r²SCAN run on Ta3Zn [P4/nmm], (001) surface finished: surface energy = 1.23 J/m²